[r²SCAN] Co₄Cr₁₆O₃₉ (Pmm2): unit-cell volume = 557.0 Å³, number of formula units Z = 1
[MS2] HfPtAl (P-62m): unit-cell volume = 153.7 Å³, number of atoms in the cell = 9
[PBE+U] Na₆VMn₂F₁₈ (P-3m1): unit-cell volume (Z = 1) = 373.7 Å³, volume per atom = 13.84 Å³
[GGA-PBEsol] MoIrSi (Imma): unit-cell volume (Z = 4) = 167.2 Å³
[r²SCAN] Ta₅Ga₃ (I4/mcm): unit-cell volume = 532.2 Å³, number of atoms in the cell = 32
[GGA-PBE] PdNiGe (Amm2): unit-cell volume = 250.5 Å³, number of formula units Z = 6
[GGA-PBE] KSrCO₃F (P-6m2): unit-cell volume = 117.1 Å³, number of atoms in the cell = 7, volume per atom = 16.73 Å³
[PET-MAD-S 1.6+D3(BJ) (machine-learned potential)] MgCd₂HgSeTe₃ (P1): unit-cell volume (16 atoms) = 523.1 Å³
[SevenNet-l3i5 (machine-learned potential)] Ag₃PtAlGa (Pm): unit-cell volume = 201.4 Å³, number of formula units Z = 2, volume per atom = 16.78 Å³
[r²SCAN+U] WOCl₂ (tungsten oxydichloride) (P4₂/mnm): unit-cell volume (Z = 4) = 347.2 Å³
[r²SCAN+U] CdFe₃(CO₃)₄ (P1): unit-cell volume = 210.2 Å³, number of atoms in the cell = 20
[GGA-PBE] rock-salt SrS (Fm-3m): unit-cell volume (8 atoms) = 222.1 Å³
[r²SCAN] Ba₂Hg₂InSn (P-6m2): unit-cell volume (Z = 1) = 204.2 Å³, volume per atom = 34.04 Å³
[r²SCAN] Ti₃Mo₂ (I4/mmm): unit-cell volume = 162.1 Å³, number of formula units Z = 2
[HSE] RuAl (ruthenium aluminide) (Amm2): unit-cell volume = 181.8 Å³, number of atoms in the cell = 12
[r²SCAN+U] Sr₁₁CaCo₆Si₁₂O₄₂ (P1): unit-cell volume (Z = 1) = 993.6 Å³, volume per atom = 13.80 Å³
[MACE-MPA-0 (machine-learned potential)] RbK₂LaI₆ (R3): unit-cell volume (hexagonal axes, Z = 3) = 1593 Å³
[PET-OMat-S (machine-learned potential)] AgIrCu2Al2 (Fmm2): unit-cell volume (Z = 4) = 364.5 Å³
[r²SCAN] CsAlTiO4 (Imm2): unit-cell volume = 515.2 Å³, number of atoms in the cell = 28
[PBE+D3(BJ)] RbKBrI (P4/mmm): unit-cell volume = 170.0 Å³, number of formula units Z = 1, volume per atom = 42.50 Å³
[GGA-PBEsol] CoNiRuSi₆ (Imm2): unit-cell volume = 240.6 Å³, number of atoms in the cell = 18, volume per atom = 13.37 Å³
[r²SCAN+rVV10] Al₂SbAs (Pmn2₁): unit-cell volume = 206.2 Å³, number of formula units Z = 2
[r²SCAN+rVV10] RaFe₂Se₄ (I4/m): unit-cell volume (Z = 2) = 362.5 Å³
[r²SCAN] CuAuGa₂O₄ (P-6m2): unit-cell volume = 91.68 Å³, number of formula units Z = 1
[B3LYP] C15 CsBi₂: unit-cell volume = 1003 Å³, number of formula units Z = 8
[r²SCAN] InSb₂Te (R-3m): unit-cell volume (hexagonal axes, Z = 6) = 849.6 Å³
[rVV10] InSb₅Te₉ (P3m1): unit-cell volume = 508.0 Å³, number of atoms in the cell = 15
[PET-OMat-S (machine-learned potential)] Pt₂Ni₂CuRu₃ (Fmmm): unit-cell volume (32 atoms) = 427.5 Å³
[GGA-PBEsol] CsCu₂I₃ (Cmcm): unit-cell volume = 828.5 Å³, number of atoms in the cell = 24, volume per atom = 34.52 Å³
[GGA-PBE] Fe2C (Pnnm): unit-cell volume = 56.58 Å³, number of formula units Z = 2
[HSE] RbScS₂ (R-3m): unit-cell volume (hexagonal axes, 12 atoms) = 291.7 Å³, volume per atom = 24.31 Å³
[PET-OMAD-S (machine-learned potential)] D022 titanium trialuminide: unit-cell volume (Z = 2) = 124.8 Å³